[r2SCAN+U+rVV10] NaCdMnCl5 (sodium cadmium manganese chloride) in C2/c: average QTAIM atomic volume of Na = 11.0 Å³, average QTAIM atomic volume of Cd = 16.0 Å³, average QTAIM atomic volume of Mn = 13.9 Å³, average QTAIM atomic volume of Cl = 32.7 Å³
[r2SCAN+rVV10] BaLaCuSe3 (barium lanthanum copper selenide) in Cmcm: average QTAIM atomic volume of Ba = 27.3 Å³, average QTAIM atomic volume of La = 21.3 Å³, average QTAIM atomic volume of Cu = 15.4 Å³, average QTAIM atomic volume of Se = 33.8 Å³
[r2SCAN] intermetallic VCuGa in I4mm: average QTAIM atomic volume of V = 11.6 Å³, average QTAIM atomic volume of Cu = 13.6 Å³, average QTAIM atomic volume of Ga = 14.7 Å³
[r2SCAN+rVV10] Cu3ScTe4 (copper scandium telluride) in P-43m: average QTAIM atomic volume of Cu = 16.8 Å³, average QTAIM atomic volume of Sc = 11.3 Å³, average QTAIM atomic volume of Te = 35.1 Å³